formula & symmetry & functional & result \\
\hline
monoclinic Ga24ZrSi7C8N24 & Cm & r²SCANh & conventional cell volume (Z = 2) 1427 Å³ \\
orthorhombic Sc2AlInN4 & Pmm2 & DFT (LDA) & volume of the unit cell 84.87 Å³; number of formula units Z 1; volume per atom 10.61 Å³ \\
orthorhombic K2AuSb & Cmcm & PET-MAD-S 1.6 (machine-learned potential) & cell volume (Z = 4) 544.5 Å³ \\
rhombohedral WMoN2 & R3 & PET-OMat-S (machine-learned potential) & cell volume V (hexagonal axes) 364.1 Å³; number of formula units Z 9; volume per atom 10.11 Å³ \\
tetragonal MnCo2GaC & P4/mmm & DFT-PBE & unit cell volume (Z = 1) 53.55 Å³; volume per atom 10.71 Å³ \\
trigonal CsTlTe & P3m1 & DFT-r2SCAN & conventional cell volume (Z = 1) 138.6 Å³ \\
CaTlSCl & R3m & DFT (LDA) & cell volume V (hexagonal axes, Z = 3) 311.8 Å³ \\
orthorhombic Sc3AsSe2Br2 & Immm & HSE06+D3 & cell volume V (16 atoms) 381.8 Å³; volume per atom 23.86 Å³ \\
ZrNiAl-type GdPdAl & - & DFT-PBEsol & volume of the unit cell 176.5 Å³; number of formula units Z 3 \\
monoclinic ZnPO3I & P2_1 & r²SCAN+rVV10 & cell volume 232.9 Å³; number of atoms in the cell 12; volume per atom 19.41 Å³ \\
L12 Ni3Ge & - & DFT-r2SCAN & cell volume V 44.09 Å³; number of atoms in the cell 4 \\
tetragonal BaSrTi2O6 & P4mm & DFT-PBE & unit cell volume (10 atoms) 128.6 Å³; volume per atom 12.86 Å³ \\
monoclinic C8H7NSe2 & P2_1 & HSE06+D3 & volume of the unit cell (36 atoms) 448.3 Å³ \\
monoclinic PbSnS2 & Cm & DFT (LDA) & cell volume (Z = 2) 198.3 Å³; volume per atom 24.79 Å³ \\
tetragonal Hf2IrCo2 & P4/mbm & DFT-r2SCAN & unit cell volume 150.3 Å³; number of atoms in the cell 10 \\
rhombohedral BaIn2SnO6 & R3 & DFT-r2SCAN & unit-cell volume (hexagonal axes, Z = 3) 422.7 Å³ \\